First-principles data

| Formula | Symmetry | Functional | Result |
|---|---|---|---|
| GeBiGaTe4 | I-4m2 | PET-OMat-S (machine-learned potential) | unit cell volume 448.1 Å³; number of formula units Z 2 |
| NaLi3C2O6 | C2/m | DFT-PBEsol | unit cell volume 250.1 Å³; number of formula units Z 2 |
| WMoRuO9 | P4mm | SevenNet-0 (machine-learned potential) | unit cell volume 171.1 Å³; number of formula units Z 1 |
| NiP2Se7 | P-1 | r2SCAN+rVV10 | unit cell volume (20 atoms) 512.4 Å³ |
| brucite H2MgO2 | - | SevenNet-0+D3(BJ) (machine-learned potential) | unit cell volume (Z = 1) 40.74 Å³ |
| Ta2PSbS2 | Cm | DFT-PBE | unit cell volume 234.7 Å³; number of atoms in the cell 12 |
| ordered Na0.5Li0.5GaSe2 | I-4 | DFT-r2SCAN | unit cell volume (16 atoms) 403.1 Å³ |
| YbNi4As2 | P42/mnm | PET-OMat-S (machine-learned potential) | unit cell volume 194.2 Å³; number of atoms in the cell 14 |
| In12TaSb3O28 | C2/m | DFT-HSE06 | unit cell volume (88 atoms) 1068 Å³; volume per atom 12.14 Å³ |
| SrSc2HfO6 | P4/mmm | SevenNet-0 (machine-learned potential) | unit cell volume 128.3 Å³; number of formula units Z 1 |
| W4Re3MoSn4 | Amm2 | DFT-PBEsol | unit cell volume (24 atoms) 434.3 Å³ |
| Hg3OI | P-1 | r2SCAN+rVV10 | unit cell volume (Z = 2) 285.1 Å³ |
| Ge-I | - | DFT-PBE | unit cell volume (8 atoms) 190.8 Å³ |
| Cs3MgF5 | P4/mmm | DFT-r2SCAN | unit cell volume 183.3 Å³; number of formula units Z 1; volume per atom 20.37 Å³ |
| Sr3Mn4Ni2P6 | I4/mmm | DFT-r2SCAN | unit cell volume 562.2 Å³; number of formula units Z 2 |
| Rb3AuC4 | R-3m | DFT-r2SCAN | unit cell volume (hexagonal axes) 658.1 Å³; number of formula units Z 3; volume per atom 27.42 Å³ |
| NaSrCdBi | F-43m | HSEsol | unit cell volume 481.1 Å³; number of formula units Z 4; volume per atom 30.07 Å³ |
| ZnGa6SiN8 | P-42m | r2SCAN+D3(BJ)-ATM | unit cell volume 176.8 Å³; number of formula units Z 1 |
| Ba7Al13 | P-3m1 | DFT-r2SCAN | unit cell volume (Z = 1) 545.6 Å³ |
| Pd3Al | Pm-3m | mBEEF | unit cell volume (Z = 1) 56.89 Å³ |
| ordered GaP0.5Sb0.5 | R-3m | PET-OMat-S (machine-learned potential) | unit cell volume (hexagonal axes, 12 atoms) 248.3 Å³ |
| UCo2 | Fd-3m | SevenNet-l3i5 (machine-learned potential) | unit cell volume 331.5 Å³; number of formula units Z 8 |
| Si3As4 | I-43d | DFT-PBE | unit cell volume 607.5 Å³; number of atoms in the cell 28 |
| Zr3NbC4 | R-3m | DFT-r2SCAN | unit cell volume (hexagonal axes, Z = 3) 301.7 Å³ |
| Na2Tl4SCl4 | P4/mnc | r2SCAN+rVV10 | unit cell volume (22 atoms) 589.2 Å³ |
| hexagonal Na3Sb | - | PET-OMat-S (machine-learned potential) | unit cell volume (Z = 2) 239.3 Å³ |
| ordered In0.75Ga0.25 | Fm-3m | DFT-PBE | unit cell volume (16 atoms) 420.7 Å³ |
| Ca2Ni3CuSiGe | P3m1 | MACE-MPA-0 (machine-learned potential) | unit cell volume 142.4 Å³; number of formula units Z 1 |
| Rb6BaBr8 | Fm-3m | r2SCAN+rVV10 | unit cell volume (Z = 4) 2581 Å³; volume per atom 43.02 Å³ |
| Fe4Sn3 | I4/mmm | r2SCAN+rVV10 | unit cell volume (14 atoms) 240.6 Å³ |
| tetragonal KNbO3 | - | MACE-MPA-0 (machine-learned potential) | unit cell volume (5 atoms) 68.70 Å³ |
| La4HfZr3Ge4 | C2/m | DFT-PBEsol | unit cell volume (24 atoms) 583.2 Å³ |